hexagonal Bi3In3Zr10 (space group #189) by r²SCAN → total magnetic moment 0.00 μB/formula unit
monoclinic La2O5C (space group #8) by r²SCAN+rVV10 → magnetic moment 0.00 μB/formula unit
hexagonal Be3BN3 (space group #173) by r²SCAN → total spin moment 0.00 μB/formula unit
orthorhombic BeMgB4 (space group #65) by r²SCAN → net magnetisation 0.00 μB per formula unit
SrMn3I8 (space group R-3m) by r²SCAN+U+rVV10 → net moment m per formula unit 0.00 μB
SiO2 (space group Fd-3m) by r²SCAN → total magnetic moment per formula unit 0.00 μB
triclinic Ag2TeBr4 (space group #2) by r²SCAN+rVV10 → total spin moment per formula unit 0.00 μB
Ca2DyS3 (space group P-3m1) by GGA-PBEsol (remark: another spin order may be lower) → magnetic moment 4.48 μB per formula unit
orthorhombic Cr5W (space group #65) by r²SCAN (remark: doubtful) → net moment 0.11 μB/formula unit
tetragonal RuZr3 (space group #121) by r²SCAN → net moment per formula unit 0.00 μB
cubic Pt2TiLi (space group #225) by r²SCAN → magnetic moment 0.00 μB/formula unit
trigonal ReMo2HfS8 (space group #156) by DFT-LDA → total spin moment 0.00 μB per formula unit